| Compound | Space group | Functional | Result |
|---|---|---|---|
| CdZnSi2P4 | I-4, No. 82 | HSE06 | conventional cell volume 322.4 Å³; number of formula units Z 2 |
| Ti6TaZn5 | Immm, No. 71 | r²SCAN | volume of the conventional unit cell 377.3 Å³; number of atoms in the cell 24 |
| Sc2SnI2 | R-3m, No. 166 | r²SCAN | cell volume V (hexagonal axes) 479.4 Å³; number of formula units Z 3 |
| KLiMg2H6 | P-31m, No. 162 | r²SCAN | conventional cell volume 140.7 Å³; number of atoms in the cell 10 |
| CaAsO2I | Cmcm | r²SCAN | unit cell volume 381.6 Å³; number of atoms in the cell 20 |
| GeSi2N4 | Pm, No. 6 | PBE | conventional cell volume 158.0 Å³; number of atoms in the cell 14; volume per atom 11.29 Å³ |
| ScInZnSe3 | Cmcm, No. 63 | PET-OMAD-S (machine-learned potential) | cell volume (Z = 4) 563.7 Å³; volume per atom 23.49 Å³ |
| TiRhAl2 | P4/mmm, No. 123 | MACE-MPA-0 (machine-learned potential) | volume of the conventional unit cell 59.40 Å³; number of formula units Z 1; volume per atom 14.85 Å³ |
| RbMgInTe2 | Cmme, No. 67 | AM05 | unit cell volume 822.9 Å³; number of atoms in the cell 20 |
| ZrSb3 | P21/m, No. 11 | r²SCAN+D4 | unit-cell volume (48 atoms) 1239 Å³; volume per atom 25.82 Å³ |
| SnSi4C5 | I-4, No. 82 | PET-OMAD-S+D3(BJ) (machine-learned potential) | cell volume V (20 atoms) 221.3 Å³ |
| GeC2N4 | Pn-3m, No. 224 | r²SCAN | unit cell volume (Z = 2) 322.6 Å³; volume per atom 23.04 Å³ |
| HgInPSe | R3m, No. 160 | LDA | cell volume (hexagonal axes, 12 atoms) 313.3 Å³ |
| sulvanite copper niobium selenide | P-43m, No. 215 | r²SCAN+rVV10 | unit cell volume (Z = 1) 176.7 Å³ |
| Hg3Zn3Ga2 | Amm2 | MACE-MPA-0 (machine-learned potential) | cell volume V 332.2 Å³; number of formula units Z 2 |
| KNi4Sc16Ge4Te16 | P-6m2, No. 187 | r²SCAN+rVV10 | unit cell volume (41 atoms) 1081 Å³ |
| Pt2Au | Immm, No. 71 | PET-OMat-S (machine-learned potential) | unit cell volume 98.01 Å³; number of atoms in the cell 6 |
| CoAl3 | Cmcm, No. 63 | PBEsol | unit cell volume (16 atoms) 215.5 Å³ |
| TlInSiF6 | P3m1, No. 156 | r²SCAN | volume of the unit cell 140.0 Å³; number of atoms in the cell 9 |
| PdTeSe | P-3m1, No. 164 | r²SCAN+rVV10 | unit cell volume 131.6 Å³; number of formula units Z 2 |
| Ni13Pd4PtIn6N4 | P4/mmm | r²SCAN | unit cell volume (28 atoms) 350.8 Å³ |
| SrPt2O6 | P-31m, No. 162 | PET-OMat-S (machine-learned potential) | volume of the conventional unit cell (9 atoms) 131.5 Å³ |
| PtCuIn4 | I422, No. 97 | PBEsol | unit-cell volume (Z = 2) 233.8 Å³ |
| Zr2Fe7 | C2/m, No. 12 | r²SCAN | cell volume V (Z = 2) 252.2 Å³ |
| MgCoGe | P4/nmm, No. 129 | r²SCAN | unit cell volume 90.92 Å³; number of formula units Z 2 |
| Au6Cr2O8BrCl | P4mm, No. 99 | LDA | cell volume V 305.1 Å³; number of formula units Z 1 |
| molybdenum diboride | P63/mmc, No. 194 | PET-OMat-S (machine-learned potential) | volume of the unit cell (Z = 2) 57.01 Å³ |
| rock-salt thorium nitride | Fm-3m, No. 225 | PBE | unit cell volume (8 atoms) 138.5 Å³ |
| Ca2Ni3As | R-3m, No. 166 | r²SCAN+rVV10 | unit-cell volume (hexagonal axes, Z = 3) 280.9 Å³ |
| Si3Ge5 | P-43m, No. 215 | GFN1-xTB (tight binding) | unit cell volume 187.4 Å³; number of formula units Z 1 |
| Ni3AsSe | Pmc21, No. 26 | r²SCAN | cell volume V (Z = 2) 147.6 Å³ |
| α-LiSiON | - | r²SCAN | unit cell volume (Z = 4) 156.3 Å³ |